[DFT-r2SCAN] Ca2Ag3Ge (Fmmm): ħω_p = 3.66 eV, r.m.s. Fermi speed = 5.92 ×10⁵ m/s, resistivity–mean free path product (ρλ) = 23.8 ×10⁻¹⁶ Ω m², lowest Drude plasma frequency = 3.47 eV, ωp,max = 3.98 eV, resistivity scaling figure of merit ρλ for the best axis = 16.8 ×10⁻¹⁶ Ω m²
[DFT-r2SCAN] Nb2Ir2InSb (I-42d), at 600 K: κ_lat (a axis) = 7.5 W/(m·K), lattice thermal conductivity κl in the b direction = 7.5 W/(m·K), c-axis lattice thermal conductivity = 7.2 W/(m·K)